Computed values

| Compound | Space group | System | Theory | Remark | Result |
|---|---|---|---|---|---|
| TlAmTe2 | R-3m | - | r²SCAN+rVV10 | - | n(Tl 6s) per atom summed over filled states 1.9; centroid of the occupied Tl 6s PDOS (E_F = 0) -4.64 eV; n(Tl 6p) per atom summed over filled states 1.1; n(Am 6d) per atom summed over filled states 2.0; n(Am 5f) per atom summed over filled states 6.6; centroid of the occupied Am 5f PDOS (E_F = 0) -0.64 eV |
| Ag4PtAu | P-3m1 | 2 + 2 superlattice | EAM (force field) | - | mean atomic volume 16.3 Å³/atom |
| tetragonal Pb₄Au₃Ba₂As | #115 | with the lattice vectors of Ba₂Au₃Sn₄As | HISS | - | mean density of states in a window of roughly ±0.2 eV centred on E_F 0.326 states/eV per atom |
| rhombohedral BiInNaCs | #160 | - | PET-OMAD-S (machine-learned potential) | - | formation energy per atom -0.25 eV atom⁻¹ |
| In2Te2S | C2/m | - | r²SCAN+SOC | - | undoped thermopower at 900 K with ∇T along the direction of best electrical conduction -457 μV/K; 900 K undoped thermopower along the axis of second-highest σ -784 μV/K |
| tetragonal TiSrAsF | #129 | - | r2SCAN | - | 4d-projected local density of states at the Fermi level per eV per strontium atom 0.069; 3d-projected local density of states at the Fermi level per eV per titanium atom 0.66; 4s-projected local density of states at the Fermi level per eV per arsenic atom 0.004; 4p-projected local density of states at the Fermi level per eV per arsenic atom 0.022; 2p-projected local density of states at the Fermi level per eV per fluorine atom 0.002 |
| Sr6Y2Ga4O15 | C2 | electrons | r²SCAN+SOC | - | Seebeck coefficient at 300 K and a carrier concentration of 1e+18 cm⁻³ -382 μV/K; Seebeck coefficient at 300 K and a carrier concentration of 1e+19 cm⁻³ -194 μV/K; Seebeck coefficient at 300 K and a carrier concentration of 1e+20 cm⁻³ -59 μV/K |
| orthorhombic K₃B₃O₄(OH)₄·2H₂O | #36 | - | r2SCAN | - | electron density-of-states effective mass 0.61 mₑ; N_C (300 K) 1.2e+19 cm⁻³; E_CB2 − E_CB1 1.42 eV; hole mass 20 mₑ; DOS effective mass m*_DOS (holes) 14 mₑ; effective density of states in the valence band at 300 K 1.3e+21 cm⁻³ |
| CaMgSnAs2 | Cmc21 | - | r²SCAN+rVV10 shifted to the HSE06 gap | - | calculated absorption edge offset above E_g 0.17 eV; direct absorption onset at α = 10 μm⁻¹ 2.17 eV; α_dir(589 nm) 9.3 per μm; ideal solar cell efficiency for a 0.5 μm thick absorber with direct absorption only 28.1 % |
| layered antiperovskite Li₇O₂Br₃ | - | electrons | r²SCAN+SOC | - | Seebeck coefficient at 900 K and a carrier concentration of 1e+18 cm⁻³ -575 μV/K; Seebeck coefficient at 900 K and a carrier concentration of 1e+19 cm⁻³ -380 μV/K; Seebeck coefficient at 900 K and a carrier concentration of 1e+20 cm⁻³ -210 μV/K; Seebeck coefficient at 900 K and a carrier concentration of 1e+21 cm⁻³ -117 μV/K |
| hexagonal AuNb₄C₃ | #194 | - | r2SCAN | - | Bader volume averaged over Nb sites 12.0 Å³; Bader volume averaged over Au sites 22.7 Å³; Bader volume averaged over C sites 11.5 Å³ |
| monoclinic AlBiSr₃O₆ | #14 | T = 300 K | r2SCAN | - | 100 × F_cubic/F_harmonic at classical thermal displacements 16; 4ph percentage of the scattering rate of heat-carrying modes 5; Wigner coherence term as a percentage of total κ_L 13 |
| triclinic Co₂La₄Sr | #2 | - | r2SCAN | - | closest La–Co contact distance 2.51 Å; closest Sr–La contact distance 3.90 Å |
| (0001)-oriented rhombohedral Pt₂Te₃ surface | #166 | terminated by Te over Pt, Te, Te and Pt | r²SCAN+rVV10 | - | work function φ 4.67 eV |
| TiV2MoO6 | R3 | +1.2% biaxial strain in the (11-20) plane | PBEsol | - | minimum optical phonon frequency ω_min at the Γ point (imaginary modes negative) 157.5 1/cm |
| orthorhombic Cu₄Y₃Ge₄ | #71 | dilute Mg solute | r2SCAN | it replaces Cu; with a chemical potential of -0.33 eV for the replaced atom | heat of solution ΔH_sol from the pure element -0.09 eV |
| Li4ZnMnO6 | C2 | - | r²SCAN+U | - | unsigned quadrupole coupling constant (QCC) of Mn 2.78 MHz; frequency of the uppermost Mn NQR line 0.810 MHz |
| monoclinic Cu₂Pd | #12 | - | r2SCAN | - | reflectance at 450 nm 55 %; reflectance at 550 nm 61 %; reflectance at 633 nm 65 %; reflectance at 650 nm 66 % |
| LaAsTe | Pnma | (102) surface, ending in half a plane of As over Te, from the bulk band edges | r²SCAN+rVV10 | - | E_vac − E_VBM 4.66 eV |
| monoclinic MgSnO₄H₂ | #12 | - | HSE06 | - | calculated bandgap 4.84 eV |
| monoclinic Fe₂Cs₄O₅ | #15 | - | r²SCAN+U | without LO-TO splitting | highest optical phonon frequency at Γ 726 1/cm |
| tetragonal SnPt₂Sr₅ | #140 | - | HSE06 | - | formation energy per atom -0.74 eV atom⁻¹ |
| triclinic Ag₅O₁₀P₂ | #2 | - | r2SCAN | - | maximum integrated spin magnetization within an atomic sphere 0.27 Bohr magnetons |
| rhombohedral PtTe | #166 | - | r²SCAN0 | - | T_Debye 183 K |
| Sr5Cu2O8 | I4/mmm | - | Boltzmann equation in r²SCAN+U | - | wave-like tunneling fraction of the lattice thermal conductivity at 300 K from the Boltzmann transport equation with r2SCAN+U 9.13 %; lattice thermal conductivity anisotropy κ_max/κ_min at 300 K (r2SCAN+U) 1.2; lowest directional κ_L at 300 K (r²SCAN+U) 4.52 W/mK; average frequency-normalised phonon broadening at 300 K at the r2SCAN+U level 2.5 %; directionally averaged κ_L at 300 K (BTE, r2SCAN+U) 4.81 W/mK |
| monoclinic TiP₃N₆ | #5 | - | r²SCAN+rVV10 | - | ρ_calc 3.46 g/cm³; decomposition energy ΔE_d (compound minus competing phases) 88 meV atom⁻¹; cohesive energy (E_coh) 5.15 eV atom⁻¹ |
| orthorhombic carbon monoxide | #62 | - | PBEsol+D3(BJ) | - | calculated bandgap 5.48 eV |
| I41/amd Sn(101) on I41/a NbO2(100) | - | - | r²SCAN+rVV10 | - | shortest film–substrate distance 2.14 Å; dipole-induced potential shift at the interface 0.34 eV |
| monoclinic CoY₂GeO₆ | #14 | - | r²SCAN+U | - | B_0 190 GPa |
| tetragonal InCs₄AsCl₁₂ | #123 | - | r²SCAN+rVV10 | - | E(VB) − E(VB−1) 0.08 eV |
| monoclinic YSeO₃F | #14 | - | r2SCAN | - | electron Fröhlich coupling constant 4.18; electron polaron binding energy 245 meV; polaron-renormalized electron effective mass 5.2 mₑ; Fröhlich electron-phonon coupling parameter for holes 6.17; averaged LO-phonon energy E_LO 55 meV |
| CuHgCr4S8 | F-43m | - | r2SCAN | - | intraband plasma frequency 1.43 eV; square root of the mean-square Fermi velocity 1.87 ×10⁵ m/s; ρ_0λ product 47.8 ×10⁻¹⁶ Ω m²; degree of transport spin polarisation 96 % |